DFT results

| Formula | Symmetry | System | Functional | Remark | Result |
|---|---|---|---|---|---|
| orthorhombic Ga2S2Se | Imm2, #44 | - | PBEsol | - | lowest Γ-point phonon frequency excluding acoustic modes (imaginary reported as negative) 41.59 cm-1; Tr(κ_L)/3 at 300 K 8.176 W/(m·K); mean phonon thermal conductivity κ_ph at 300 K, excluding phonon-isotope scattering 8.412 W/(m·K) |
| triclinic C10H8CuN2O6V2 | P-1, #2 | - | r²SCAN+rVV10 | - | shear modulus of elasticity 12.6 GPa; modulus of elasticity in tension 32.6 GPa; Poisson's ratio (μ) 0.29; ρ 2.32 g/cm^3; bulk modulus under hydrostatic loading 24.0 GPa; elastic anisotropy index Aᵁ 2.6 |
| cubic HgNi4Hf | F-43m, #216 | - | HSE06 | - | computed band gap 0.00 eV |
| tetragonal Sr2LiAsO | P4/mmm, #123 | - | PBEsol | - | lowest Γ-point phonon frequency excluding acoustic modes (imaginary reported as negative) 74.31 cm-1 |
| quasi-skutterudite Sn13Ir4Sr3 | - | - | r2SCAN | - | cell volume per atom 24.1 Å³ per atom |
| triclinic IrCaBO5 | P-1, #2 | - | r2SCAN | - | intraband plasma frequency 1.16 eV; rms electron group velocity at E_F 1.67 ×10⁵ m/s; λ × ρ_0 69.7 ×10⁻¹⁶ Ω m²; minimum plasma frequency 0.42 eV; largest intraband plasma frequency 1.63 eV; figure of merit ρλ along the optimal transport axis 38.7 ×10⁻¹⁶ Ω m² |
| tetragonal Rh5NiCr2 | I4/mmm, #139 | - | r²SCAN+SOC | - | m_orb(Ni) for M ∥ c 0.066 μ_B; orbital moment μ_L of Cr for spins parallel to the a axis 0.002 μ_B; orbital moment μ_L of Ni for spins parallel to the a axis 0.052 μ_B |
| F-43m InSb(110) on P31c Si3N4(10-10) | - | - | r²SCAN+rVV10 | - | ideal work of separation (W_sep) 1.39 J/m^2; shortest interatomic distance across the interface 2.08 angstrom; interface dipole (ID) -0.158 eV |
| monoclinic TiMgLa2O6 | P21/c, #14 | N replacing O (N_O), site 4e at 0.26 0.71 0.04 | r²SCAN with HSE06 band edges | further charges may be stable | full width at half maximum of the emission band at 300 K for electron capture at charge 0 0.64 eV |
| ilmenite NbLiO3 | - | Ho replacing Li (Ho_Li) | r²SCAN with HSE06 band edges | further charges may be stable; 4f levels left out | (2+/0) charge transition level above the VBM 4.32 eV |
| orthorhombic MnLuO3 | Pnma, #62 | - | r²SCAN+U | - | elastic stiffness constant C11 265 GPa; elastic stiffness constant C12 167 GPa; elastic stiffness constant C13 108 GPa; elastic stiffness constant C22 283 GPa; elastic stiffness constant C23 128 GPa; elastic stiffness constant C33 290 GPa |
| orthorhombic Hf3Sr4O10 | Cmce, #64 | - | r2SCAN | has imaginary modes | optical dielectric constant 3.94; optical index n 1.99; optical anisotropy Δn 0.020; sub-bandgap reflectance 0.109; clamped-ion polarisability 28.7 Å³ per formula unit; highest polar LO phonon frequency 734 cm-1 |
| Fm-3m TaC(100) on R-3m GeSb2Te4(0001) | - | - | r²SCAN+rVV10 | - | shortest interatomic distance across the interface 3.08 angstrom |
| Cu2CoSn | Fm-3m | - | r2SCAN | - | ΔH_f 0.18 eV/atom |
| rhombohedral PtY8Te4Se3 | R-3m, #166 | - | r²SCAN+rVV10 | - | unscreened free-carrier plasma energy ħω_p 2.24 eV; lowest plasmon energy ħω_pl 15.83 eV; α_s (opaque sample) 59 %; luminous transmittance T_lum for a 10 nm thin film 57 %; hyperbolic bandwidth 0.00 eV; mean interband ε″ (800–2500 nm) 21 |
| C8H8Br2CoN2S2 | C2/c | - | r²SCAN+rVV10 | - | elastic stiffness constant C46 2.8 GPa |